Computed values

| formula | space group | case | functional | remark | result |
|---|---|---|---|---|---|
| NiTa | P4/nmm, tetragonal | - | r2SCAN meta-GGA | - | mean formation energy of a set of vacancies 2.36 eV |
| Al₁₄Sr₁₂O₃₂Te | I-4, tetragonal | - | r2SCAN meta-GGA | - | ΔHf -3.2 eV atom⁻¹ |
| RbZn2(HPO4)(PO4) | P-1 | - | r2SCAN meta-GGA | - | ΔHf -2.1 eV atom⁻¹ |
| Sn₃CaTe₄ | Cmmm, orthorhombic | - | r²SCAN+rVV10 shifted to the HSE06 gap | - | long-wavelength refractive index 4.92; ε∞ 24.2; refractive index at 589 nm 4.61; birefringence in the long-wavelength limit 0.253; optical anisotropy Δn (589 nm) 0.687; lowest photon energy with direct absorption coefficient α_dir ≥ 1 μm⁻¹ 0.57 eV |
| barium yttrium oxide | Pnma, orthorhombic | lanthanum-on-barium substitution | r²SCAN with HSE06 band edges | further charges may be stable | number of unpaired electrons (q = +1) 0.00; number of unpaired electrons (q = 0) 1 |
| Sr2IrO3 | Immm | - | r2SCAN meta-GGA | - | unscreened Drude ħω_p 3.36 eV; minimum unscreened plasma energy over polarizations 0.11 eV; lowest plasmon energy 2.74 eV; onset of interband transitions 5.36 eV; transparency window width above the plasmon energy 2.62 eV; solar-weighted absorptance of an optically thick sample 60 % |
| Nb₂CaO₄ | Pbcm, orthorhombic | nitrogen-on-oxygen substitution, Wyckoff site 8e at 0.01, 0.14, 0.5, growth conditions giving the lowest defect formation energy | r²SCAN with HSE06 band edges | - | formation energy (EF = Eg/2) 0.14 eV |
| Hf2TaSn | P4/mmm | - | r2SCAN meta-GGA | - | Hf 5d partial density of states at the Fermi level per eV per Hf atom 0.57; Ta 5d partial density of states at the Fermi level per eV per Ta atom 0.76; Sn 5s partial density of states at the Fermi level per eV per Sn atom 0.015; Sn 5p partial density of states at the Fermi level per eV per Sn atom 0.19 |
| SnMg₂GeP₄ | I-4, tetragonal | - | r2SCAN meta-GGA | - | bulk modulus K 67 GPa |
| MnPrCsTe₃ | Cmcm, orthorhombic | - | Boltzmann equation in r²SCAN+rVV10 | without scattering by spins | highest-to-lowest directional ratio of lattice thermal conductivity κl at room temperature obtained by solving the BTE with r2SCAN force constants 3.77; lattice contribution to the thermal conductivity along the least conducting axis at room temperature, calculated by solving the BTE with the r²SCAN functional 0.42 W/mK; isotropically averaged lattice contribution to the thermal conductivity at room temperature (vdW-corrected r2SCAN) 1 W/mK |
| Li2NiMn2O6 | Cmce | - | r²SCAN+U | - | TCW -22 K |
| Ta₃Bi₂S₆ | P6₃/mcm, hexagonal | - | r2SCAN meta-GGA | - | volume-normalised absorption cross-section of a small spherical particle in water over 400–700 nm 11 μm²/μm³; volume-normalised absorption cross-section of a small spherical particle in water over 700–1350 nm 4.9 μm²/μm³ |